Calculated properties

When Re substituting for Co in Co3Si (space group P63/mmc) (1 in 18) is calculated with HSE06, the density of states within about 0.4 eV of the Fermi energy is 0.481 states/eV per atom.